Calculated properties

Crystal  Symmetry  Method  Result
rhombohedral Ta$_5$Ni$_8$  R$\bar{3}$m, No. 166  MACE-MPA-0 (machine-learned potential)  conventional cell volume (hexagonal axes, Z = 3) 532.1 Å³; volume per atom 13.64 Å³
SrIn2O4  C2  r2SCAN  conventional cell volume 430.4 Å³; number of formula units Z 4; volume per atom 15.37 Å³
tetragonal CSi$_9$  I$\bar{4}$, No. 82  GFN1-xTB (tight binding)  unit cell volume (Z = 2) 385.5 Å³
orthorhombic K$_3$Pd$_2$As$_4$  Amm2, No. 38  r2SCAN+rVV10  unit cell volume (18 atoms) 551.0 Å³
cubic NaBaCdSb  F$\bar{4}$3m, No. 216  SevenNet-0 (machine-learned potential)  conventional cell volume 534.2 Å³; number of atoms in the cell 16
tetragonal BeIn$_2$SiN$_4$  I$\bar{4}$2m, No. 121  MS2  conventional cell volume (Z = 2) 185.6 Å³
tetragonal SrZrO$_2$S  P4mm, No. 99  r2SCAN  cell volume V 92.71 Å³; number of atoms in the cell 5
LiIrIn2  Fm-3m  r2SCAN+rVV10  volume of the conventional unit cell 268.8 Å³; number of atoms in the cell 16; volume per atom 16.80 Å³
gamma′-Ni$_3$Al  -  PBE  unit cell volume 45.40 Å³; number of atoms in the cell 4
monoclinic RbLi2Sc3O6  P2/m  r2SCAN+rVV10  volume of the conventional unit cell 288.2 Å³; number of atoms in the cell 24
monoclinic ordered Mg$_{0.5}$Zn$_{0.5}$O  C2/m, No. 12  rigid-ion Morse (force field)  volume of the conventional unit cell 148.6 Å³; number of atoms in the cell 16
zinc-blende Si$_{0.5}$Ge$_{0.5}$  -  rSCAN  unit cell volume 171.3 Å³; number of atoms in the cell 8; volume per atom 21.41 Å³
trigonal PdAuGaSb  P3m1, No. 156  PBE  cell volume (Z = 1) 81.86 Å³
rhombohedral IrRu$_3$  R$\bar{3}$m, No. 166  SevenNet-0 (machine-learned potential)  unit cell volume (hexagonal axes, 12 atoms) 170.7 Å³; volume per atom 14.23 Å³
rhombohedral NaDyS$_2$  R$\bar{3}$m, No. 166  PET-OMat-S (machine-learned potential)  unit cell volume (hexagonal axes, Z = 3) 275.3 Å³
tetragonal Ta$_5$VSn$_2$  P$\bar{4}$m2, No. 115  r2SCAN  unit cell volume (Z = 1) 145.0 Å³
ScFeSi  P-62m  PBEsol  unit cell volume 126.8 Å³; number of formula units Z 3
tetragonal ordered Sr$_{0.5}$Ba$_{0.5}$TiO$_3$  P4/mmm, No. 123  PET-OMAD-S+D3(BJ) (machine-learned potential)  unit cell volume (10 atoms) 119.1 Å³
tetragonal Hf$_2$ZrCN$_2$  I4/mmm, No. 139  SCAN  unit cell volume 142.8 Å³; number of formula units Z 2
monoclinic Cs$_4$AgF$_5$  C2/m, No. 12  SevenNet-l3i5 (machine-learned potential)  unit cell volume (Z = 2) 615.1 Å³
BaSr2SiO5  I4/mcm  r2SCAN  volume of the conventional unit cell 535.7 Å³; number of atoms in the cell 36
monoclinic In$_4$B$_2$P$_3$As$_3$  Cm, No. 8  PET-MAD-S 1.6 (machine-learned potential)  unit cell volume 512.3 Å³; number of atoms in the cell 24
trigonal InB$_3$P$_2$As$_2$  P3m1, No. 156  r2SCAN  conventional cell volume 128.0 Å³; number of atoms in the cell 8
hexagonal Zr$_3$Cu$_4$Ga$_2$  P$\bar{6}$2m, No. 189  optB88-vdW  conventional cell volume (Z = 1) 145.9 Å³
HfTiO4  P21212  r2SCAN  volume of the unit cell 134.8 Å³; number of atoms in the cell 12
TiHfCP  P4/mmm  PBEsol  volume of the conventional unit cell 55.84 Å³; number of formula units Z 1
hexagonal Y$_3$AuNiCuAl$_3$  P$\bar{6}$, No. 174  PET-OMat-S (machine-learned potential)  volume of the unit cell (9 atoms) 176.1 Å³
Ni4Ta2O9  P-3c1  r2SCAN  unit cell volume 314.7 Å³; number of formula units Z 2
trigonal LaYO$_3$  P3m1, No. 156  RPBE  conventional cell volume 78.38 Å³; number of atoms in the cell 5
rhombohedral Al$_4$PAs$_2$Sb  R3m, No. 160  r2SCAN+D4  unit cell volume (hexagonal axes) 565.7 Å³; number of formula units Z 3
trigonal W$_3$TiC$_2$Si$_2$  P3m1, No. 156  PET-OMat-S (machine-learned potential)  unit cell volume 103.2 Å³; number of formula units Z 1
tetragonal ScZr$_4$Cu  P4/mmm, No. 123  r2SCAN  unit cell volume (Z = 1) 129.0 Å³; volume per atom 21.50 Å³